{"compound": "BaLi2SiSe4", "space_group": "I-42m", "method": "DFT (PBEsol)", "conventional cell volume [Å³]": 393.4, "number of atoms in the cell": 16}
{"compound": "L12 ScGa3", "space_group": "Pm-3m", "method": "DFT (PBE)", "unit cell volume [Å³]": 70.01, "number of formula units Z": 1}
{"compound": "CuGa2Se4O12", "space_group": "P21/c", "method": "r2SCAN+U+rVV10", "unit cell volume [Å³]": 1023, "number of atoms in the cell": 76}
{"compound": "Mo2CaO4", "space_group": "Pnma", "method": "r2SCAN+U", "volume of the conventional unit cell (28 atoms) [Å³]": 334.0}
{"compound": "BaPbTi2O6", "space_group": "R3m", "method": "DFT (r2SCAN)", "unit-cell volume (hexagonal axes, Z = 3) [Å³]": 383.7}
{"compound": "C4H5NO4Se", "space_group": "P-1", "method": "MACE-MPA-0+D3(BJ) (machine-learned potential)", "cell volume (30 atoms) [Å³]": 338.9}
{"compound": "ScAg2BSe4", "space_group": "I-4", "method": "hybrid DFT (HSE06)", "unit cell volume [Å³]": 374.4, "number of formula units Z": 2}
{"compound": "boron arsenide", "space_group": "P63/mmc", "method": "rev-vdW-DF2", "cell volume (Z = 2) [Å³]": 72.79}
{"compound": "wurtzite cadmium oxide", "method": "DFT (PBEsol)", "cell volume (4 atoms) [Å³]": 64.34, "volume per atom [Å³]": 16.09}
{"compound": "LaFrO2", "space_group": "P63/mmc", "method": "HSE03+SOC", "volume of the conventional unit cell (Z = 2) [Å³]": 173.9}
{"compound": "SrGe2Se3", "space_group": "Immm", "method": "DFT (LDA)", "conventional cell volume (12 atoms) [Å³]": 286.2, "volume per atom [Å³]": 23.85}
{"compound": "BeFrHBr2", "space_group": "P212121", "method": "HSE06+D3", "unit cell volume (20 atoms) [Å³]": 548.4}
{"compound": "NiBi2O4", "space_group": "P4/ncc", "method": "r2SCAN+rVV10", "unit-cell volume [Å³]": 399.3, "number of atoms in the cell": 28}
{"compound": "karrooite (magnesium dititanate)", "space_group": "Cmcm", "method": "r2SCAN+U", "conventional cell volume (32 atoms) [Å³]": 364.5}
{"compound": "SnMnIn", "space_group": "P4/nmm", "method": "AM05", "volume of the unit cell (Z = 2) [Å³]": 120.5}
{"compound": "LaSc7In24S48", "space_group": "R3", "method": "r2SCANh", "volume of the unit cell (hexagonal axes) [Å³]": 5316, "number of formula units Z": 3}